Simulation summary

Calculations on Ba2Sr3As4 in P21/c with r2SCAN+rVV10 yield an elastic constant (C46) of 6.9 GPa.